First-principles data

Within SevenNet-0 (machine-learned potential), Fe4Pd6ZnAg (I4/mmm) is found to have a conventional cell volume of 348.9 Å³ and a number of formula units Z of 2.
Within r2SCAN, MgTi2Pd3 (P4/mmm, #123) is found to have a conventional cell volume (Z = 1) of 93.15 Å³.
Al6P5As (Cm, #8) was studied in GFN1-xTB (tight binding), where its conventional cell volume equals 515.0 Å³ and its number of atoms in the cell equals 24.
ZrSn2SSe5 (P3m1, #156) was studied in PBE+D3(BJ), where its conventional cell volume equals 222.2 Å³ and its number of atoms in the cell equals 9.
Within r²SCAN+rVV10, MgIn4P4Te (P1, #1) is found to have a conventional cell volume (Z = 1) of 268.9 Å³.
GeGa2Se2Te2 (R-3m) was studied in rVV10, where its conventional cell volume (hexagonal axes) equals 540.7 Å³ and its number of atoms in the cell equals 21.
Within r2SCAN, Cu4Al2InBS8 (C2) is found to have a conventional cell volume (32 atoms) of 572.0 Å³.
PbSi2C3 (P3m1, #156) was studied in PBE, where its conventional cell volume (6 atoms) equals 78.74 Å³.
Within HSE06+D3, AgHgGaTe3 (C2221, #20) is found to have a conventional cell volume of 736.1 Å³, a number of atoms in the cell of 24 and a volume per atom of 30.67 Å³.
Within PET-OMat-S (machine-learned potential), Nb2MoWFe8 (P3m1, #156) is found to have a conventional cell volume (12 atoms) of 150.5 Å³.
Within PBEsol, AgCu3Ni2Sn2 (Pm, #6) is found to have a conventional cell volume of 112.1 Å³ and a number of atoms in the cell of 8.
L12 Ni3Ge (Pm-3m, #221) was studied in LDA, where its conventional cell volume (4 atoms) equals 42.78 Å³.
CsLiCdSe2 (I-4m2, #119) was studied in r2SCAN, where its conventional cell volume equals 287.6 Å³ and its number of formula units Z equals 2.
La2C (R-3m, #166) was studied in r2SCAN, where its conventional cell volume (hexagonal axes) equals 254.0 Å³ and its number of atoms in the cell equals 9.
PdCu3 (I4/mmm, #139) was studied in r²SCAN+rVV10, where its conventional cell volume equals 98.36 Å³ and its number of formula units Z equals 2.
CaAuScTe3 (Cmcm, #63) was studied in r²SCAN+rVV10, where its conventional cell volume equals 653.8 Å³, its number of formula units Z equals 4 and its volume per atom equals 27.24 Å³.
Within r²SCAN+rVV10, MgW2CoP4 (P3m1, #156) is found to have a conventional cell volume (8 atoms) of 116.2 Å³.
Within PBE, L12 ScPd3 is found to have a conventional cell volume of 64.39 Å³, a number of formula units Z of 1 and a volume per atom of 16.10 Å³.
Within WC, spinel Mg2GeO4 is found to have a conventional cell volume of 569.6 Å³, a number of formula units Z of 8 and a volume per atom of 10.17 Å³.
Sn4Ge2HfSiO16 (Fmmm) was studied in MACE-MPA-0 (machine-learned potential), where its conventional cell volume equals 1082 Å³, its number of formula units Z equals 4 and its volume per atom equals 11.27 Å³.
Within r²SCAN+rVV10, Pb2PtSn3O12 (Cmmm, #65) is found to have a conventional cell volume of 446.8 Å³, a number of atoms in the cell of 36 and a volume per atom of 12.41 Å³.
Within r2SCAN, Nb3Rh (Cmcm) is found to have a conventional cell volume (16 atoms) of 268.3 Å³.
Within r2SCAN, Ba2La2NbAs5 (C2) is found to have a conventional cell volume of 603.0 Å³ and a number of formula units Z of 2.
Y9C (R-3m, #166) was studied in r2SCAN, where its conventional cell volume (hexagonal axes, 60 atoms) equals 1841 Å³ and its volume per atom equals 30.69 Å³.
Within PET-MAD-S 1.6+D3(BJ) (machine-learned potential), C10H8N2 (P21/c) is found to have a conventional cell volume (40 atoms) of 407.7 Å³.
Within r2SCAN, CsAgF6 (R-3) is found to have a conventional cell volume (hexagonal axes, Z = 3) of 420.0 Å³.
In3SbTe2 (I4/mmm) was studied in r²SCAN-L, where its conventional cell volume equals 357.3 Å³ and its number of atoms in the cell equals 12.
Within PBE, CoAg (P-6m2, #187) is found to have a conventional cell volume of 29.24 Å³ and a number of atoms in the cell of 2.
Within SevenNet-l3i5 (machine-learned potential), ScCuO2 (P3m1) is found to have a conventional cell volume of 47.83 Å³, a number of atoms in the cell of 4 and a volume per atom of 11.96 Å³.
Within r2SCAN, La3Ru4Ge4 (I-43m, #217) is found to have a conventional cell volume of 450.3 Å³ and a number of atoms in the cell of 22.
Within LDA, MgSnSe2 (R-3m, #166) is found to have a conventional cell volume (hexagonal axes) of 281.8 Å³ and a number of atoms in the cell of 12.
Within PET-OMAD-S (machine-learned potential), TaNbCTe (Imm2, #44) is found to have a conventional cell volume of 129.4 Å³ and a number of atoms in the cell of 8.